Calculated properties

Crystal, Space group, Theory, Remark, Result
orthorhombic SrAg5Se4, "Immm, no. 71", r²SCAN, -, energy above hull 68 meV/atom; cohesive energy 3.13 eV/atom; states at Fermi level 0.49 per eV per atom; unenhanced Sommerfeld coefficient 11.6 mJ/(mol K²); density 6.48 g/cm³
orthorhombic CaAu5Ge2, "Immm, no. 71", r²SCAN, -, energy above hull 66 meV/atom; cohesive energy 3.64 eV/atom; states at Fermi level 0.29 per eV per atom; unenhanced Sommerfeld coefficient 5.44 mJ/(mol K²); density 12.15 g/cm³; formation energy with spin-orbit coupling -0.276 eV/atom
Ag3Sn with 9/18 substitution of Ag atoms by Pt and 2/6 substitution of Sn atoms by Sb, -, r²SCAN, it fails the test of stability, volume change on forming from the elements -5.70 %; heat of formation -0.199 eV/atom; energy above competing phases 0.12 eV/atom
hexagonal BaCuSi, "P63/mmc, no. 194", "a learned potential, harmonic, at constant volume, on a structure that the potential relaxed and DFT didn't", -, harmonic heat capacity at 298 K by a learned potential 71.4 J/(mol K)